crystal	symmetry	system	functional	remark	result	experiment
CaAs2O6	No. 162	-	r2SCAN meta-GGA	-	fully quasi-harmonic mean linear thermal expansivity at T = 300 K computed with r2SCAN 6.5 ppm/K; percentage of the positive CTE contribution offset by negative-Grüneisen modes at 300 K (r2SCAN) 1 %; min. directional CLTE (r2SCAN, 300 K) 5.4 ppm/K; maximum coefficient of linear thermal expansion in any direction at 300 K (r2SCAN) 8.1 ppm/K	-
MnFe2	No. 12	-	r2SCAN meta-GGA	-	G-modulus 51.0 GPa; Young's modulus 133 GPa; Poisson's coefficient ν 0.30; density ρ 7.49 g/cc; bulk modulus under hydrostatic loading 111 GPa; universal anisotropy 2.5	-
CdZn4Se4S	Imm2	N on S's site	the study of a defect (r2SCAN, against HSE06's band edges)	-	defect formation energy E_f (EF at midgap, most favorable chemical potentials) 1.99 eV	-
SrAg8Zn4	No. 139	-	r2SCAN meta-GGA	metallic, and in good metals electrons carry most of the heat	ratio of bulk to shear moduli (K/G) 3.43; speed of sound (longitudinal) 3.71 km/s; transverse sound velocity 1.70 km/s; Debye-averaged speed of sound 1.91 km/s; Debye temperature 218 K; κ_min 0.58 W/mK	-
Ba2CuGa	R3m	-	r2SCAN+rVV10	-	crystal binding energy relative to isolated atoms 3.14 eV/atom; density ρ 4.47 g/cc	-
Zr4LiC2Bi	No. 187	-	DFT (PBEsol)	-	V/N 18.5 A^3/atom	-
Cs3Ca2I2Cl5	No. 139	-	r2SCAN+rVV10	-	ΔEf -2.44 eV/atom	-
AcZnGeH	No. 156	-	r2SCAN with spin–orbit coupling	-	r²SCAN bandgap including SOC 0.48 eV	-
La3Co2Sn3	C2/m	-	r2SCAN meta-GGA	-	absolute value of the spin moment μS at the Co site (SOC included) 0.56 μ_B	-
Nb3Au	No. 123	-	DFT (PBEsol)	-	basal-plane ρλ 9.194 10⁻¹⁶ Ω m²; ρ0λ along c 8.044 10⁻¹⁶ Ω m²	-
La2Au6Si3	No. 189	-	r2SCAN meta-GGA	-	occupation n_3p per Si atom 3.1; Si 3p-band center vs. EF (occupied states) -3.73 eV	-
MoPt2Au	No. 123	-	OFR2	-	average DOS within approximately ±0.2 eV of the Fermi level 0.646 states/eV per atom; mean Fermi speed 4.846 10⁵ m/s	-
wollastonite (CaSiO3)	P-1	-	Boltzmann equation in r2SCAN	-	proportion of κL due to wave-like phonon tunnelling at 300 K (Boltzmann equation, r2SCAN) 13.11 %; lattice thermal conductivity anisotropy ratio κ_max/κ_min at 300 K (BTE, r2SCAN) 1.67; lowest principal lattice thermal conductivity at 300 K from the phonon Boltzmann equation with r2SCAN force constants 3.43 W/mK; average phonon broadening relative to mode frequency at 300 K from the BTE with the r2SCAN functional 2.04 %; lattice thermal conductivity (κxx + κyy + κzz)/3 at 300 K in r2SCAN 4.62 W/mK	thermal conductivity 4.03 W/(m K) (wollastonite, polycrystal, 298 K)
Cu2CdGeTe2S2	No. 5	CB electrons	HSE06 with spin–orbit coupling	-	Seebeck coefficient S at T = 600 K and doping concentration 1e+18 cm⁻³ -360 μV K⁻¹; Seebeck coefficient S at T = 600 K and doping concentration 1e+19 cm⁻³ -192 μV K⁻¹; Seebeck coefficient S at T = 600 K and doping concentration 1e+20 cm⁻³ -112 μV K⁻¹	-
CuGaGeSiAs2P2	P1	(1-11) surface	r2SCAN meta-GGA	may be polar	surface energy per unit area 0.99 J/m²	-
ordered InP0.75As0.25	No. 25	neutral In-site vacancy (next to 1 As and 3 P), 32-atom supercell	HSE06 hybrid DFT	-	calculated largest energy gap near the Fermi level 0.938 eV; calculated HOMO-LUMO energy gap ΔEHL 0.000 eV	-
Sb3PoO9	No. 63	-	r2SCAN meta-GGA	-	electron effective mass along the b axis 3.0 m_e; electron mass parallel to the c-axis 3.1 m_e; a-axis electron effective mass 4.6 m_e	-
K2UNp2Se6	No. 12	-	r2SCAN+rVV10	-	occupation n_3p per K atom 6.0; occupied K 3p band center relative to the valence band maximum -14.08 eV; occupation n_6d per U atom 2.3; occupation n_5f per U atom 2.9; occupied U 5f band center relative to the valence band maximum -0.64 eV; occupation n_6d per Np atom 1.9	-
ordered GeTe0.5Se0.5	No. 160	substitutional Nd on the Ge site, Wyckoff position 3a at (0, 0, 0.17), chemical potentials most favourable to the defect	r2SCAN+rVV10 with HSE06 band edges	further charges may be stable	ΔHf (EF = E_VBM + Eg/2) 1.56 eV	-
vendidaite (Al2(SO4)(OH)3Cl·6H2O)	-	-	r2SCAN+rVV10	-	C44 24.4 GPa; C55 19.4 GPa; C66 13.5 GPa; C15 0.9 GPa; C25 5.8 GPa; C35 16.3 GPa	-
MoNiAg2Al6	Amm2	at 6 GPa	DFT (PBEsol)	-	average DOS within approximately ±0.2 eV of the Fermi level 0.323 states/eV per atom	-
YSbS3	No. 11	substitutional Mn on the Sb site, at the defect's most favorable μ limit	r2SCAN+rVV10 with HSE06 band edges	further charges may be stable	formation energy at the VBM for charge state -3 4.13 eV; formation energy at the VBM for charge state -4 6.01 eV	-
NH4Ga(NH3)F4	No. 12	-	r2SCAN+rVV10	-	ΔEf -1.41 eV/atom	-
Sr5Mo2N7	No. 2	-	r2SCAN meta-GGA	-	mh* at 8° from [1−10] 5.7 m_e; effective hole mass along a direction 26° from the a axis 6.2 m_e	-